RbTlMgI4 (P21/m, monoclinic); r2SCAN+rVV10; computed min. direct gap 4.18 eV; computed band-gap energy (incl. SOC) 3.49 eV